Calculated properties

[r²SCAN+rVV10 with HSE06 band edges] monolayer HfNI stacked on monolayer BiITe: ΔE_c (HfNI relative to BiITe) = 0.740 eV